With r2SCAN+rVV10, we obtain for NdSe(100) grown on CuCrO<sub>2</sub>(1-102) a minimum distance across the interface d<sub>min</sub> of 2.43 Å and an interfacial dipole shift of -1.07 eV. With r2SCAN+rVV10, we obtain for Sn<sub>2</sub>BiTe<sub>4</sub> [Fdd2] a shear modulus of elasticity of 15.2 GPa, a Young's modulus of 40.2 GPa, a Poisson's ratio ν of 0.32, a crystal density of 6.60 g/cm3, a bulk modulus B of 37.4 GPa and a Ranganathan–Ostoja-Starzewski anisotropy index of 0.41. Calculations on Sc<sub>3</sub>P<sub>2</sub>Se [I4/mmm] with r2SCAN yield a bulk resistivity times mean free path along the axis where the product is largest of 20.9 ×10⁻¹⁶ Ω m². With B1WC, we obtain for NaKFrSb [P-3m1] (constrained to the FrRbNaSb lattice) a calculated energy band gap of 0.92 eV. With r2SCAN+rVV10 with HSE06 band edges, we obtain for As on Se's site in GaSe [C2/m] (site 4i at 0.34 0 0.32) a transition level ε(0/-1) measured from the VBM of 0.24 eV and a transition level ε(0/-1) measured down from the CBM of 1.91 eV. Calculations on CoWP [Pnma] with r2SCAN yield a shear modulus of elasticity of 128 GPa, a Young's modulus of 335 GPa, a Poisson's ratio ν of 0.31, a crystal density of 12.7 g/cm3, a bulk modulus B of 289 GPa and a Ranganathan–Ostoja-Starzewski anisotropy index of 0.23. Calculations on Cu<sub>7</sub>Pd<sub>3</sub> [C2/m] (+2.4% axial strain along [001] at fixed cross-section) with HSE06 yield a calculated energy band gap of 0.00 eV. With r2SCAN, we obtain for ordered Sc<sub>0.25</sub>In<sub>0.25</sub>Al<sub>0.5</sub>N [P-4m2] (+1.2% biaxial strain parallel to (100)) a frequency of the lowest Γ-point optical mode (negative values denote imaginary frequencies) of 119.1 cm^-1, an average κ<sub>L</sub> at 300 K of 62.89 W/(m K), a κ<sub>L</sub> (⊥ c, 300 K) of 81.20 W/(m K), a κ<sub>L</sub> along the c axis at 300 K of 26.27 W/(m K) and an average κ<sub>L</sub> at 300 K (isotopically pure) of 63.11 W/(m K). With v2-sregTM, we obtain for Hf<sub>2</sub>Ge [I4/mcm] an average DOS within approximately ±0.4 eV of the Fermi level of 0.427 states/eV per atom. Calculations on InAu<sub>2</sub>Ba [R-3m] with r2SCAN yield a nearest-neighbour bond length d(Au–In) of 2.84 Å and a nearest-neighbour bond length d(Ba–Au) of 3.43 Å. With HSE06+SOC, we obtain for holes in Ba4Nb2O9 [P-3m1] a Seebeck coefficient (1e+18 cm⁻³ doping, 600 K) of 806 μV K⁻¹, a Seebeck coefficient (1e+19 cm⁻³ doping, 600 K) of 608 μV K⁻¹, a Seebeck coefficient (1e+20 cm⁻³ doping, 600 K) of 410 μV K⁻¹ and a Seebeck coefficient (1e+21 cm⁻³ doping, 600 K) of 219 μV K⁻¹. With r2SCAN+rVV10, we obtain for Nb<sub>2</sub>Cs<sub>3</sub>S<sub>11</sub> [P2<sub>1</sub>/c] a bulk modulus B of 18 GPa. With PBEsol, we obtain for InNi4Ga3 [R-3m] (+4.5% uniaxial strain along [11-20]) an average DOS within approximately ±0.2 eV of the Fermi level of 0.435 states/eV per atom, an energy relative to the unstrained structure of 8.805 meV atom⁻¹ and a σ (uniaxial, tension positive) of 5.215 GPa. Calculations on HfZr2TiS8 [P3m1] with HSE06+D3(BJ) yield a calculated largest spacing between adjacent energy levels near the Fermi level of 0.990 eV and a calculated HOMO-LUMO energy gap ΔE<sub>HL</sub> of 0.990 eV. Calculations on Y on Ba's site in Ba2LaSbO6 [R-3] with HSE06 yield a transition level ε(+1/-1) measured from the VBM of 4.27 eV and a transition level ε(+1/-1) measured down from the CBM of 1.59 eV. Calculations on the (100) orthorhombic dibismuth triselenide surface with r2SCAN+rVV10 yield a surface ionisation energy of 5.55 eV. With r2SCAN, we obtain for Sn<sub>2</sub>In<sub>8</sub>Mg [C2/m] a ħω_p (intraband, unscreened) of 4.80 eV, a smallest principal value of unscreened ħω_p of 3.90 eV, an energy of the lowest-lying plasmon of 11.38 eV, a plasmonic FOM (−Re ε/Im ε) at 633 nm of 0.98, an α<sub>s</sub> (opaque sample) of 22 % and a luminous transmittance T<sub>lum</sub> for a 10 nm thin film of 15 %. Calculations on the 121Sb Mössbauer spectrum of Cu2Au4AlSb [R-3m] with r2SCAN yield a chemical isomer shift of antimony with respect to InSb of -3.40 mm/s, a quadrupole coupling eQV_zz at the Sb site of -7.50 mm/s, a main component V<sub>zz</sub> of the EFG tensor at Sb of 17.1 ×10²¹ V/m² and an electric field gradient asymmetry η at the antimony nucleus of 0.00. Calculations on OsCa<sub>2</sub>NaO<sub>6</sub> [P2<sub>1</sub>/c] with r2SCAN yield an Os atomic magnetic moment μ(Os) of 0.42 Bohr magnetons. With r2SCAN, we obtain for Ti<sub>5</sub>Si<sub>3</sub>C [P6<sub>3</sub>/mcm] a r2SCAN resistivity of a square wire of width 8 nm at 300 K, including any spin-orbit correction of 44.7 μΩ cm, a Drude relaxation time at 300 K (r2SCAN, with any spin-orbit correction) of 8.0 fs, a r2SCAN Ziman electron-phonon resistivity at 77 K, SOC-corrected where applicable of 8.09 μΩ cm, an ω<sub>p</sub> (r2SCAN + SOC correction, if any) of 3.17 eV, a relative increase in electron-phonon resistivity with temperature at 300 K in r²SCAN (spin-orbit correction included, if any) of 0.390 % per K and a ρ<sub>max</sub>/ρ<sub>min</sub> over crystal directions of 2.38. Calculations on the (010) ordered PbZr<sub>0.75</sub>Ti<sub>0.25</sub>O<sub>3</sub> surface [Cm] (outermost layer a half-occupied layer of Pb<sub>2</sub>Zr<sub>2</sub>O<sub>2</sub>, subsurface O, from the bulk band edges) with HSE06 yield a surface ionisation energy of 5.45 eV. Calculations on Pt<sub>2</sub>Si(101) grown on Ir(111) with r2SCAN+rVV10 yield an interfacial work of separation of 3.21 J/m^2, a minimum distance across the interface d<sub>min</sub> of 2.53 Å and a CPD of -0.54 eV. Calculations on orthorhombic copper(II) sulphide [Cmcm] with r2SCAN+SOC (remark: The undoped crystal's own electrons and holes change the coefficient by 10 μV/K or more up to 10²¹ per cm³ at 300 K, up to 10²¹ at 600 K and up to 10²¹ at 900 K, and the second set's often at heavier doping and lower temperature too. Those values hang on the overlap, and on giving electrons and holes the same relaxation time. r2SCAN can close a real gap. HSE06 gives these bands no gap) yield a relaxation-time-normalized electrical conductivity of the undoped crystal parallel to the a axis at 300 K of 340 ×10¹⁸ per Ω m s, a relaxation-time-normalized electrical conductivity of the undoped crystal parallel to the a axis at 600 K of 340 ×10¹⁸ per Ω m s, a relaxation-time-normalized electrical conductivity of the undoped crystal parallel to the a axis at 900 K of 330 ×10¹⁸ per Ω m s, a b-axis electrical conductivity per relaxation time σ/τ of the undoped material at 300 K of 330 ×10¹⁸ per Ω m s, a b-axis electrical conductivity per relaxation time σ/τ of the undoped material at 600 K of 330 ×10¹⁸ per Ω m s and a b-axis electrical conductivity per relaxation time σ/τ of the undoped material at 900 K of 330 ×10¹⁸ per Ω m s. Calculations on diniobium trioxide [R-3] with r2SCAN yield a vibrational free energy F<sub>vib</sub> at T = 50 K of 67 meV atom⁻¹, a vibrational free energy F<sub>vib</sub> at T = 100 K of 66 meV atom⁻¹, a vibrational free energy F<sub>vib</sub> at T = 200 K of 59 meV atom⁻¹, a vibrational free energy F<sub>vib</sub> at T = 298 K of 44 meV atom⁻¹, a vibrational free energy F<sub>vib</sub> at T = 600 K of -35 meV atom⁻¹ and a vibrational free energy F<sub>vib</sub> at T = 1000 K of -197 meV atom⁻¹.